Calculated properties

## Li₃HoEr₂Se₆ (C2/m, monoclinic)
DFT-r2SCAN results
ΔHf: -1.96 eV per atom